We ran r2SCAN meta-GGA on Zn2SiO4 (I-42d) (temperature: 300) and found that its max. principal κ_L (300 K, BTE, r2SCAN) is 10.93 W/mK, its isotope-pure κ_ph at T = 300 K, averaged over directions (BTE, r2SCAN) is 10.71 W/mK, its relative weight of four-phonon processes in the scattering of heat-conducting phonons at 300 K (r2SCAN Boltzmann transport) is 6.8 %, its phonon mean-free-path at a normalised accumulated thermal conductivity of 0.5 at 300 K (Peierls–Boltzmann equation, r²SCAN) is 80.2 nm, its κ_ph,a (300 K, r2SCAN BTE) is 10.22 W/mK and its r2SCAN lattice thermal conductivity κ_L in the b direction at 300 K from the phonon Boltzmann equation is 10.22 W/mK.